First-principles data

When Sr3Pd2Ga9 in Immm is calculated with DFT-r2SCAN, the reflectivity at 450 nm is 56 %, the reflectivity at 550 nm is 58 %, the reflectivity at 633 nm is 61 % and the reflectivity at 650 nm is 62 %.
We ran DFT-r2SCAN on Mg2Hf4Zr in Cmmm and found that its reflectivity at 450 nm is 58 %, its reflectivity at 550 nm is 57 %, its reflectivity at 633 nm is 63 % and its reflectivity at 650 nm is 64 %.
When Ni2Lu7Te2 in Imm2 is calculated with DFT-r2SCAN, the reflectivity at 450 nm is 43 %, the reflectivity at 550 nm is 42 %, the reflectivity at 633 nm is 46 % and the reflectivity at 650 nm is 46 %.
When Al4PtPdY2 in Amm2 is calculated with DFT-r2SCAN, the reflectivity at 450 nm is 52 %, the reflectivity at 550 nm is 54 %, the reflectivity at 633 nm is 58 % and the reflectivity at 650 nm is 59 %.
We ran DFT-r2SCAN on Al4CoLa in Cmcm and found that its reflectivity at 450 nm is 57 %, its reflectivity at 550 nm is 55 %, its reflectivity at 633 nm is 54 % and its reflectivity at 650 nm is 53 %.
When NbTa2Ge in Cmcm is calculated with DFT-r2SCAN, the reflectivity at 450 nm is 53 %, the reflectivity at 550 nm is 52 %, the reflectivity at 633 nm is 54 % and the reflectivity at 650 nm is 55 %.
When BiMgBaSb in I4/mmm is calculated with r²SCAN+rVV10, the reflectivity at 450 nm is 41 %, the reflectivity at 550 nm is 29 %, the reflectivity at 633 nm is 23 % and the reflectivity at 650 nm is 22 %.
When MoNb in Imma is calculated with DFT-r2SCAN, the reflectivity at 450 nm is 59 %, the reflectivity at 550 nm is 58 %, the reflectivity at 633 nm is 59 % and the reflectivity at 650 nm is 60 %.